DFT results

Within r2SCAN+rVV10, Tl3SbO4 in P63 is found to have a mass per unit volume of 7.78 g cm⁻³, an E_hull (compound itself excluded from the hull) of 126 meV atom⁻¹ and a cohesive energy E_c of 3.71 eV/atom.
Within HSE06, La4 O8 Pt1 in Cmmm, #65 (under 1.5 GPa) (remark: doubtful) is found to have a m_h* (harmonic average over directions) of 4.745 m_e.
Within r²SCAN, Ag5 Bi1 Ca6 in Immm, #71 is found to have an unscreened free-carrier plasma energy ħω_p of 3.60 eV, an unscreened plasma energy (minimum over polarisation directions) of 2.98 eV, a lowest plasmon frequency of 10.25 eV, a plasmonic quality factor −ε_1/ε_2 at 633 nm of 0.37, a solar absorptance of an opaque sample of 39 % and a fraction of daylight transmitted by a 10-nm-thick film of 39 %.
La5 Pb3 Zn1 in P63/mcm, #193 was studied in r²SCAN, where its DOS(E_F) (with SOC) equals 0.80 per eV per atom.